Calculations on Na3LiNp2Te6 [C2/m] with r2SCAN+rVV10 yield a cell volume of 743.3 Å³ and a number of atoms in the cell of 24.
Calculations on CrAg$_3$Se$_4$ [P-43m, #215] with r2SCAN yield a cell volume (Z = 1) of 239.2 Å³.
Calculations on CoZnCr$_4$O$_8$ [F-43m, #216] with PET-OMat-S (machine-learned potential) yield a cell volume of 610.7 Å³ and a number of atoms in the cell of 56.
Calculations on Ca$_2$BiVO$_6$ [Cmc2$_1$, #36] with r2SCAN yield a cell volume of 588.0 Å³ and a number of atoms in the cell of 40.
With r2SCAN, we obtain for Ca$_4$Zn$_2$N$_2$BiSb [I4/mmm, #139] a cell volume of 408.5 Å³ and a number of formula units Z of 2.
Calculations on Cu$_5$Ir [Cmmm, #65] with PET-OMat-S (machine-learned potential) yield a cell volume (Z = 2) of 148.3 Å³.
With r2SCAN+rVV10, we obtain for Rb$_4$Mg$_3$Br$_{10}$ [I4/mmm, #139] a cell volume (34 atoms) of 1059 Å³ and a volume per atom of 31.14 Å³.
With r2SCAN, we obtain for Co$_4$Ir$_5$ [I4/mmm, #139] a cell volume of 233.5 Å³ and a number of atoms in the cell of 18.
With PBEsol, we obtain for Sc5In3 [Cmmm] a cell volume (16 atoms) of 354.1 Å³.
With LDA, we obtain for L11 PtCu [R-3m] a cell volume (hexagonal axes, Z = 3) of 78.27 Å³.
Calculations on beta-lead dioxide with LDA yield a cell volume of 85.83 Å³ and a number of atoms in the cell of 6.
With r2SCAN, we obtain for AuRhF$_6$ [R-3, #148] a cell volume (hexagonal axes) of 312.0 Å³ and a number of formula units Z of 3.
With PBEsol, we obtain for InGaTe2 [I4/mcm] a cell volume of 454.3 Å³, a number of atoms in the cell of 16 and a volume per atom of 28.39 Å³.
Calculations on K$_2$PdC$_2$ [P-3m1, #164] with r2SCAN yield a cell volume (Z = 1) of 118.8 Å³.
With r2SCANh, we obtain for TlSr$_2$TaO$_6$ [I4/m, #87] a cell volume (Z = 2) of 277.6 Å³.
With PBE+U, we obtain for Eu$_3$Pt$_7$C$_2$ [R-3m, #166] a cell volume (hexagonal axes, Z = 3) of 628.2 Å³.
With PBE, we obtain for WC-type tantalum carbide a cell volume of 23.26 Å³ and a number of atoms in the cell of 2.
With rev-vdW-DF2, we obtain for TlCdInI2Br4 [C2] a cell volume (18 atoms) of 665.9 Å³ and a volume per atom of 37.00 Å³.
Calculations on Bi$_4$SnSe$_4$ [C2/m, #12] with PBEsol yield a cell volume of 558.3 Å³ and a number of formula units Z of 2.
Calculations on Cs$_{16}$W$_7$O$_{29}$ [P1, #1] with r2SCAN yield a cell volume (Z = 1) of 1308 Å³.
With PET-MAD-S 1.6+D3(BJ) (machine-learned potential), we obtain for ZrSnTe$_4$ [Cmc2$_1$, #36] a cell volume of 761.7 Å³, a number of formula units Z of 4 and a volume per atom of 31.74 Å³.
Calculations on Hf$_3$C$_2$N [C2/m, #12] with PBEsol yield a cell volume (24 atoms) of 286.4 Å³.
With EAM (force field), we obtain for alpha-zirconium a cell volume (2 atoms) of 46.37 Å³ and a volume per atom of 23.19 Å³.
Calculations on ZnCdAs2P2 [P1] with LDA yield a cell volume of 124.3 Å³ and a number of formula units Z of 1.